[r2SCAN meta-GGA] GdV6Sn6(10-11) surface (P6/mmm): electron work function = 4.4 eV
[HSE06 hybrid DFT] amorphous O0.6Sr0.2Ti0.2, holes trapped by the film itself, site-to-site average (remark: this method failed its lab check; a learned potential made the glass): effective Hubbard U in charge state +1 = -0.65 eV
[r2SCAN+U] Ba3Co3(TeO6)(PO4)2 (P321): V/N = 14 Å³ per atom
[EV93] CrPt4 (I4/m) (remark: not the ground state): mean density of states in a window of roughly ±0.2 eV centred on EF = 1.431 states/eV per atom, near-EF spin polarization = 37.24 %, highest spin moment of any atom = 2.816 μB
[DFT (PBEsol)] ordered ScSb0.5P0.5 (P63/mmc): second-order elastic constant C33 = 134.4 GPa, second-order elastic constant C44 = 74.94 GPa, Poisson's ratio (Voigt–Reuss–Hill average) = 0.309, longitudinal wave velocity of the polycrystalline aggregate = 5.286 km s⁻¹, vt (polycrystal) = 2.780 km s⁻¹, elastic Debye temperature θD = 335.1 K
[r2SCAN with HSE06 band edges] Ba4Nb2TeO12 (R3m), K on Ba's site, site 3a at 0 0 0.15, in the growth that favours it most (remark: further charges may be stable): E_form (EF at midgap) = 0.35 eV
[r2SCAN meta-GGA] Y2HfNbN4 (P2/m): bare Drude plasma energy = 5.13 eV, lowest principal unscreened plasma frequency = 4.65 eV, energy of the lowest plasmon mode = 2.57 eV, above-plasmon transparency window width = 0.00 eV, plasmonic figure of merit −ε′/ε″ at 633 nm = 1.2, solar absorptance of an opaque sample = 36 %
[r2SCAN meta-GGA] Zr2VMn3 (R-3m): elastic stiffness constant C11 = 206 GPa, elastic stiffness constant C12 = 39.9 GPa, elastic stiffness constant C13 = 37.5 GPa, elastic stiffness constant C33 = 153 GPa, elastic stiffness constant C44 = 53.7 GPa, elastic stiffness constant C14 = 3.5 GPa
[r2SCAN+rVV10 with HSE06 band edges] La4N2Se3 (C2/c), As_Se defect, Wyck. 8f, x/a = 0.12, y/b = 0.13, z/c = 0.54: ZPL (e⁻ capture at q = 0) = 1.42 eV, Franck–Condon shift for electron capture at charge 0 = 0.46 eV, mean phonon energy ħω for electron capture at q = 0 = 30 meV, lower bound on the Huang–Rhys factor S for electron capture in charge state 0 = 15.2, classical electron capture barrier for charge state 0 = 0.51 eV, PL band maximum ħω_max for radiative capture of a CBM electron in charge state 0 = 0.97 eV
[r2SCAN with independent particles and HSE06's gap] YSiS3 (R-3): variation of the optical absorption onset with polarisation = 0.01 eV, high-frequency dielectric constant ε∞ in the independent-particle approximation = 5.31, maximum theoretical power conversion efficiency (PCE) of a solar absorber layer 500 nm thick = 15.0 %, optical absorption coefficient α at 589 nm = 0.00 per μm
[r2SCAN meta-GGA] SrSn2F6 (C2/c): formation energy from the elements = -3.0 eV atom⁻¹
[r2SCAN meta-GGA] CuAlTeSe (I212121), evaluated at temperature T = 600 K: frequency ω at which the normalized cumulative κL of 100 nm grains reaches 50% = 39 cm^-1, frequency ω at which the normalized cumulative κL of 100 nm grains reaches 90% = 82 cm^-1
[r2SCAN meta-GGA] Zn3SeTe2 (C222), +0.75% isotropic strain within the (001) plane: directional harmonic mean hole mass ⟨1/mh*⟩⁻¹ = 0.312 mₑ, strain energy = 0.756 meV atom⁻¹, average in-plane normal stress (+ tensile, − compressive) = 0.745 GPa
[r2SCAN+rVV10 with HSE06 band edges] BiIn2GaS6 (P21/m), In_Bi defect (remark: further charges may be stable): number of unpaired electrons in the 0 charge state = 0.00, number of unpaired electrons in the -1 charge state = 1, number of unpaired electrons in the -2 charge state = 0.00
[r2SCAN meta-GGA] Fe4RhIr (C2/m): shear modulus G = 98.1 GPa, elastic modulus = 255 GPa, Poisson's ratio σ = 0.30, calculated density = 11.1 g cm⁻³, K = 211 GPa, universal anisotropic index = 0.56
[r2SCAN with HSE06 band edges] ZnTe (110) with a Zr3In overlayer (remark: this method failed its lab check): n-type Schottky barrier height = 1.11 eV, p-type Schottky barrier height = 0.85 eV
[WC] 2H-cuprous aluminate, pressurized to 8 GPa: computed minimum vertical band gap = 2.556 eV
[r2SCAN meta-GGA] TiCu8Zn2 (C2/m): 3d-projected local density of states at the Fermi level per eV per titanium atom = 1.49, 3d-projected local density of states at the Fermi level per eV per copper atom = 0.095, 3d-projected local density of states at the Fermi level per eV per zinc atom = 0.007
[HSE06 hybrid DFT] RbAlSiO4 (Pna21), Mn on Al's site: transition level ε(+2/+1) measured from the VBM = 0.23 eV, transition level ε(+2/+1) measured down from the CBM = 6.02 eV, transition level ε(+1/0) measured from the VBM = 1.25 eV, transition level ε(+1/0) measured down from the CBM = 5.00 eV, transition level ε(0/-1) measured from the VBM = 3.30 eV, transition level ε(0/-1) measured down from the CBM = 2.95 eV
[r2SCAN meta-GGA] ZnAlSbTe (R3m): calculated density = 4.88 g cm⁻³, decomposition energy (negative if stable) = 9 meV atom⁻¹, cohesive energy of the solid = 2.87 eV atom⁻¹
[r2SCAN+rVV10] Pa2O2Se2S (R-3m): EFG Vzz (O) = -2.80 ×10²¹ V/m², quadrupole asymmetry parameter for oxygen = 0.00, modulus of the oxygen nuclear quadrupole coupling e²Qq/h = 1.73 MHz, highest zero-field quadrupole resonance frequency of the O nuclei = 0.519 MHz, EFG Vzz (Se) = 8.60 ×10²¹ V/m², quadrupole asymmetry parameter for selenium = 0.00
[r2SCAN meta-GGA] ScCu8Zn4 (I4/mmm): distance between nearest zinc atoms = 2.40 Å, distance between nearest copper atoms = 2.44 Å, NN Cu–Zn separation = 2.44 Å, NN Sc–Cu separation = 2.99 Å
[r2SCAN+rVV10] Mn2PtSe6 (C2/m), evaluated at temperature T = 300 K: median speed of heat-carrying phonons along the highest-κ direction = 1.9 km s⁻¹, median relaxation time τ of the heat carriers in the direction of maximum thermal conductivity = 30 ps
[r2SCAN meta-GGA] calcium metavanadate (Pbcn): calculated density = 3.89 g cm⁻³, decomposition energy (negative if stable) = 10 meV atom⁻¹, cohesive energy of the solid = 5.97 eV atom⁻¹
[r2SCAN meta-GGA] Be2PdS3 (P42/mmc), temperature: 300: lattice contribution to the c-axis thermal conductivity at room temperature from Boltzmann transport theory at the r2SCAN level = 17.19 W/m·K, lattice thermal conductivity enhancement on isotopic purification at room temperature (r2SCAN) = 8.7 %
[r2SCAN meta-GGA] ScHfZn4 (Pmmm): 3d-projected local density of states at the Fermi level per eV per scandium atom = 1.27, 5d-projected local density of states at the Fermi level per eV per hafnium atom = 1.48, 3d-projected local density of states at the Fermi level per eV per zinc atom = 0.021
[r2SCAN+rVV10] Ru(CO)3(BF4)2·3H2O (R-3): mean atoms-in-molecules (AIM) charge on Ru = 1.32 e, mean atoms-in-molecules (AIM) charge on H = 0.66 e, mean atoms-in-molecules (AIM) charge on B = 2.52 e, mean atoms-in-molecules (AIM) charge on C = 1.14 e, mean atoms-in-molecules (AIM) charge on O = -1.15 e, mean atoms-in-molecules (AIM) charge on F = -0.86 e
[r2SCAN+rVV10] rhombohedral BiFeO3 (11-20) covered by B2 PrMg (110): shortest film–substrate distance = 2.01 Å, interface dipole Δ = 0.165 eV
[r2SCAN and HSE06] BaCu(SeO3)2 (Pmn21): high-frequency dielectric constant ε∞ = 3.26, lattice contribution to the permittivity ε_latt = 5.63, refractive index = 1.81, optical anisotropy Δn = 0.049, optical reflectivity at photon energies below Eg = 0.083, clamped-ion polarisability = 16.2 Å³ per formula unit
[r2SCAN meta-GGA] PtSn2 on GaN(0001): interface energy = 1.52 J m-2
[r2SCAN meta-GGA] Ba2AgCuSe2F2 (P-4m2) (remark: has imaginary modes; without LO-TO splitting): highest Γ-point phonon frequency = 270 cm^-1
[r2SCAN+rVV10] Hg2Br3F (C2/m): bulk modulus = 10 GPa